Computed values

With GGA-PBE, we obtain for ilmenite-type MgSiO3 a unit cell volume (hexagonal axes) of 270.9 Å³ and a number of atoms in the cell of 30.
With r²SCAN, we obtain for Ba5 S1 Se3 Sr1 Te2 (Cm, monoclinic) a unit cell volume (24 atoms) of 899.2 Å³.